Simulation summary

| Compound | Symmetry | Method | N(E_F) [per eV per atom] |
|---|---|---|---|
| Ag9Ga2In | P4/mmm, No. 123 | r²SCAN | 0.31 |
| AuCu2Sn4 | R-3m, No. 166 | r²SCAN | 0.34 |
| Nb5W4 | I4/mmm, No. 139 | r²SCAN | 0.70 |
| Y2Ir2Ga | Immm | r²SCAN | 0.50 |
| Co3Ga | P63/mmc | r²SCAN | 1.18 |
| Sc3Ti2Zn3 | Immm, No. 71 | r²SCAN | 0.83 |
| Ni21Zr8 | P-1, No. 2 | r²SCAN | 0.67 |
| AlIn8La2 | P4/mmm, No. 123 | r²SCAN | 0.42 |
| Pb3Yb5 | P6_3/mcm, No. 193 | r²SCAN | 2.32 |
| AgNi2O4 | R-3m, No. 166 | r2SCAN+U | 0.42 |
| In5Se | C2/m, No. 12 | r²SCAN | 0.35 |
| BiFe2O9Sr3 | P-3m1, No. 164 | r2SCAN+U | 0.065 |
| Al7Ca3Ni4 | C2/m, No. 12 | r²SCAN | 0.41 |
| Co2MoTi3 | P4/mmm, No. 123 | r²SCAN | 0.70 |
| DyIn5Rh | P4/mmm, No. 123 | r²SCAN | 0.29 |
| CaGe2La3 | Pmc2_1, No. 26 | r²SCAN | 0.46 |
| Ba2CuPd3Sn4 | P-4m2, No. 115 | r²SCAN | 0.50 |
| Ba2SrAg3Bi4 | P-4m2 | r2SCAN+rVV10 | 0.14 |
| Se3SnTi | P2_1/m, No. 11 | r2SCAN+rVV10 | 0.23 |
| BiLaSb2 | P4/mmm, No. 123 | r2SCAN+rVV10 | 0.55 |
| Ir4P2SnSr | P4/mmm, No. 123 | r²SCAN | 0.32 |
| Al2CuLa8 | C2/m, No. 12 | r²SCAN | 0.83 |
| In5Sn2Bi5 | C2/m | r2SCAN+rVV10 | 0.52 |
| Ag6BaSb2 | P4/mmm, No. 123 | r²SCAN | 0.24 |
| Al3CoCu2Hf3 | P-62m, No. 189 | r²SCAN | 0.58 |
| Hf2Cu2Al3 | Cmcm | r²SCAN | 0.43 |
| Hf3VIn2C2 | P3m1 | r²SCAN | 0.33 |
| BiCa | C2/m, No. 12 | r2SCAN+rVV10 | 0.20 |
| Ga8IrY2 | P4/mmm, No. 123 | r²SCAN | 0.34 |
| Ba2Rh2Zn | Immm, No. 71 | r²SCAN | 0.37 |
| B2CoCr2 | Immm, No. 71 | r²SCAN | 0.83 |
| Bi2CoSbO8 | Cmmm | r2SCAN+U | 0.13 |